Computed values

Al8SiO14 (Cm, monoclinic) by HSE06 -> calculated electronic band gap 5.21 eV
vanadium manganese silicide V3Mn3Si2 (R32, rhombohedral) by r2SCAN -> calculated electronic band gap 0.00 eV
BaAgGe2 (Cmcm) by r2SCAN -> calculated electronic band gap 0.00 eV
titanium niobium nitride Ti3Nb4N7 (R-3m, rhombohedral), under 3 GPa by r2SCAN -> calculated electronic band gap 0.00 eV
vanadium molybdenum germanide VMo4Ge3 (I4/mcm, tetragonal), (101) surface plane, 8.7 Å thick film by HSE06 -> calculated electronic band gap 0.00 eV
delta-tungsten mononitride, [0001], [1-100] shear strain component = +2.25% by HSE06 -> calculated electronic band gap 0.00 eV
KHClI (Pm, monoclinic), under 2 GPa by LDA -> calculated electronic band gap 3.58 eV
sodium cerium scandium sulfide Na3Ce2ScS6 (C2/m, monoclinic) by HSE06 -> calculated electronic band gap 2.75 eV